Computed values

| Formula | Symmetry | System | Theory | Result |
|---|---|---|---|---|
| CuCo2S3 | Imm2, orthorhombic | double counting: fixed, kelvin: 600 | PBEsol+DMFT at 600 K with a fixed double counting | relative DMFT spectral weight of the magnetic ions at the poorer gap edge (taken as 0 for no gap or a gap set by a wide band) 0.0 %; average long-lived magnetic moment of the Co atoms from DMFT 1.0 Bohr magnetons |
| Fe4B | P21/c, monoclinic | double counting: fixed, kelvin: 600 | PBEsol+DMFT at 600 K with a fixed double counting | relative DMFT spectral weight of the magnetic ions at the poorer gap edge (taken as 0 for no gap or a gap set by a wide band) 0.0 % |
| K2ScCrO4 | R-3m | double counting: following, kelvin: 600 | PBEsol+DMFT at 600 K | relative DMFT spectral weight of the magnetic ions at the poorer gap edge (taken as 0 for no gap or a gap set by a wide band) 80 % |
| WCoP | Pnma, orthorhombic | double counting: fixed, kelvin: 600 | PBEsol+DMFT at 600 K with a fixed double counting | relative DMFT spectral weight of the magnetic ions at the poorer gap edge (taken as 0 for no gap or a gap set by a wide band) 0.0 % |
| LaTiO3 | R-3c, rhombohedral | double counting: following, kelvin: 600 | PBEsol+DMFT at 600 K | relative DMFT spectral weight of the magnetic ions at the poorer gap edge (taken as 0 for no gap or a gap set by a wide band) 0.0 % |
| K2Co4As2Cl | Cmmm, orthorhombic | double counting: following, kelvin: 600 | PBEsol+DMFT at 600 K | relative DMFT spectral weight of the magnetic ions at the poorer gap edge (taken as 0 for no gap or a gap set by a wide band) 0.0 % |
| tetragonal MnV2O4 | I41/a, tetragonal | u: 8.0, double counting: following, kelvin: 600 | PBEsol+DMFT at 600 K with U = 8 eV | relative DMFT spectral weight of the magnetic ions at the poorer gap edge (taken as 0 for no gap or a gap set by a wide band) 85 % |
| NiPd3Zn | P4/nmm | u: 6.7, double counting: fixed, kelvin: 600 | PBEsol+DMFT at 600 K with U = 6.7 eV and a fixed double counting | relative DMFT spectral weight of the magnetic ions at the poorer gap edge (taken as 0 for no gap or a gap set by a wide band) 0.0 % |
| LiCo2Mn3O8 | C2/m, monoclinic | double counting: following, kelvin: 600 | PBEsol+DMFT at 600 K | relative DMFT spectral weight of the magnetic ions at the poorer gap edge (taken as 0 for no gap or a gap set by a wide band) 8 % |
| NiPd2Au | P4/mmm, tetragonal | double counting: fixed, kelvin: 600 | PBEsol+DMFT at 600 K with a fixed double counting | relative DMFT spectral weight of the magnetic ions at the poorer gap edge (taken as 0 for no gap or a gap set by a wide band) 0.0 % |
| LaCrC2 | Amm2, orthorhombic | double counting: fixed, kelvin: 600 | PBEsol+DMFT at 600 K with a fixed double counting | relative DMFT spectral weight of the magnetic ions at the poorer gap edge (taken as 0 for no gap or a gap set by a wide band) 0.0 % |
| NiCoSe2 | P4/nmm, tetragonal | double counting: fixed, kelvin: 600 | PBEsol+DMFT at 600 K with a fixed double counting | relative DMFT spectral weight of the magnetic ions at the poorer gap edge (taken as 0 for no gap or a gap set by a wide band) 0.0 % |
| L12 TiPt3 | - | double counting: fixed, kelvin: 600 | PBEsol+DMFT at 600 K with a fixed double counting | relative DMFT spectral weight of the magnetic ions at the poorer gap edge (taken as 0 for no gap or a gap set by a wide band) 0.0 % |
| MgNiRh2B | P4/mbm | double counting: fixed, kelvin: 300 | PBEsol+DMFT at 300 K with a fixed double counting | relative DMFT spectral weight of the magnetic ions at the poorer gap edge (taken as 0 for no gap or a gap set by a wide band) 0.0 % |
| CrSiO3 | Pmma, orthorhombic | double counting: following, kelvin: 600 | PBEsol+DMFT at 600 K | relative DMFT spectral weight of the magnetic ions at the poorer gap edge (taken as 0 for no gap or a gap set by a wide band) 77 % |
| rock-salt MnN | - | double counting: following, kelvin: 600 | PBEsol+DMFT at 600 K | relative DMFT spectral weight of the magnetic ions at the poorer gap edge (taken as 0 for no gap or a gap set by a wide band) 0.0 % |
| Fe10B3 | C2/c | j: 0.77, double counting: fixed, kelvin: 600 | PBEsol+DMFT at 600 K with J = 0.77 eV and a fixed double counting | relative DMFT spectral weight of the magnetic ions at the poorer gap edge (taken as 0 for no gap or a gap set by a wide band) 0.0 % |
| K3Ni4Co2Te6 | Immm, orthorhombic | j: 0.44, double counting: fixed, kelvin: 600 | PBEsol+DMFT at 600 K with J = 0.44 eV and a fixed double counting | relative DMFT spectral weight of the magnetic ions at the poorer gap edge (taken as 0 for no gap or a gap set by a wide band) 0.0 % |
| Cs2CoP2 | Cmcm | double counting: fixed, kelvin: 600 | PBEsol+DMFT at 600 K with a fixed double counting | relative DMFT spectral weight of the magnetic ions at the poorer gap edge (taken as 0 for no gap or a gap set by a wide band) 0.0 % |
| Zr5Cr5P5H3 | Pmmn, orthorhombic | double counting: fixed, kelvin: 600 | PBEsol+DMFT at 600 K with a fixed double counting | relative DMFT spectral weight of the magnetic ions at the poorer gap edge (taken as 0 for no gap or a gap set by a wide band) 0.0 % |
| Fe2Ir | P-3m1, trigonal | double counting: fixed, kelvin: 600 | PBEsol+DMFT at 600 K with a fixed double counting | relative DMFT spectral weight of the magnetic ions at the poorer gap edge (taken as 0 for no gap or a gap set by a wide band) 0.0 % |
| Li3CrO4 | Pmn21, orthorhombic | u: 9.0, double counting: following, kelvin: 1200 | PBEsol+DMFT at 1200 K with U = 9 eV | relative DMFT spectral weight of the magnetic ions at the poorer gap edge (taken as 0 for no gap or a gap set by a wide band) 0.0 % |
| Ti3O2F5 | Immm | u: 5.6, double counting: fixed, kelvin: 600 | PBEsol+DMFT at 600 K with U = 5.6 eV and a fixed double counting | relative DMFT spectral weight of the magnetic ions at the poorer gap edge (taken as 0 for no gap or a gap set by a wide band) 0.0 % |
| Co3NbN4 | P-43m, cubic | double counting: fixed, kelvin: 600 | PBEsol+DMFT at 600 K with no U on the anions and a fixed double counting | relative DMFT spectral weight of the magnetic ions at the poorer gap edge (taken as 0 for no gap or a gap set by a wide band) 0.0 % |